{"formula": "cubic spinel zinc gallate", "case": "temperature: 300, bands: hse06, carriers: holes, doping: 19", "xc": "AMSET (r²SCAN's bands fitted to HSE06's, with spin-orbit coupling)", "polar optical phonon (POP) fraction of intrinsic hole scattering at 300 K [%]": 75, "Fröhlich scattering rate for holes in the pristine material at 300 K [per ps]": 43.1, "Seebeck coefficient calculated with AMSET at 300 K and a hole concentration of 10¹⁹ cm⁻³ [uV/K]": 555}